First-principles data

In2AlSb3 [Imm2]; B3LYP; theoretical band-gap energy: 1.03 eV
AgRu₄Zr₅ [P4/mmm]; r²SCAN; imaginary dielectric function ε_2 (interband only) at 3 eV: 17; imaginary dielectric function ε_2 (interband only) at 5 eV: 13
GdZrO4 [P-1]; r²SCAN (remark: the magnetic order is undecided); site magnetic moment (max.): 6.87 μB; volume magnetization μ_0M: 0.17 T; energy change from FM to the most stable non-FM ordering: -6 meV per magnetic atom
InO₆RhV [Pmmn]; r²SCAN; ΔE_f: -1.79 eV per atom